First-principles data

With r²SCAN+rVV10, we obtain for the 119Sn Mössbauer spectrum of In₃PaSn₂Te₆ (space group C2/m, monoclinic) a Sn isomer shift relative to CaSnO₃ or SnO₂ of 3.62 mm/s, a QS(Sn) of 0.18 mm/s, a Sn-site Vzz of -2.14 ×10²¹ V/m² and an asymmetry parameter of the electric field gradient at Sn of 0.40.

Calculations on the 119Sn Mössbauer spectrum of AgSn₂Te₄ (space group R3̄m, rhombohedral) with r²SCAN+rVV10 yield a Sn isomer shift relative to CaSnO₃ or SnO₂ of 2.34 mm/s, a QS(Sn) of 0.02 mm/s, a Sn-site Vzz of -0.29 ×10²¹ V/m² and an asymmetry parameter of the electric field gradient at Sn of 0.00.

Calculations on the 119Sn Mössbauer spectrum of Sr₃Pt₄Sn₄ (space group I4̄3m, cubic) with r²SCAN yield a Sn isomer shift relative to CaSnO₃ or SnO₂ of 1.76 mm/s, a QS(Sn) of 0.15 mm/s, a Sn-site Vzz of -1.76 ×10²¹ V/m² and an asymmetry parameter of the electric field gradient at Sn of 0.00.